Computed values

With HSE06 + spin-orbit coupling, we obtain for the lanthanum phosphide LaP₅ (P2₁/m) a relaxation-time-normalized electrical conductivity of the undoped crystal along its most conductive axis at room temperature of 2.3e-05 ×10¹⁸ per Ω m s, a relaxation-time-normalized electrical conductivity of the undoped crystal along its most conductive axis at 600 K of 0.024 ×10¹⁸ per Ω m s, a relaxation-time-normalized electrical conductivity of the undoped crystal along its most conductive axis at 900 K of 0.31 ×10¹⁸ per Ω m s, an undoped σ/τ along the second-best conducting axis at room temperature of 1.4e-05 ×10¹⁸ per Ω m s, an undoped σ/τ along the second-best conducting axis at 600 K of 0.016 ×10¹⁸ per Ω m s and an undoped σ/τ along the second-best conducting axis at 900 K of 0.23 ×10¹⁸ per Ω m s.
With r2SCAN + spin-orbit coupling, we obtain for the magnesium cadmium telluride Mg₄CdTe₅ (P3m1) an a-axis electrical conductivity per relaxation time σ/τ of the undoped material at 900 K of 2.3e-05 ×10¹⁸ per Ω m s.
Calculations on BaAgBiTe3 (P21/m) with r2SCAN + spin-orbit coupling (remark: The undoped crystal's own electrons and holes change the coefficient by 10 μV/K or more up to 10¹⁸ per cm³ at 300 K, up to 10¹⁹ at 600 K and up to 10²⁰ at 900 K, and the second set's often at heavier doping and lower temperature too. Those values, of which some even have their sign reversed, hang on the gap, and on giving electrons and holes the same relaxation time. r2SCAN usually makes a gap too narrow. HSE06 gives these bands a gap of 0.54 eV) yield a σ/τ (undoped, 300 K) of 0.013 ×10¹⁸ per Ω m s, a σ/τ (undoped, 600 K) of 0.51 ×10¹⁸ per Ω m s and a σ/τ (undoped, 900 K) of 1.8 ×10¹⁸ per Ω m s.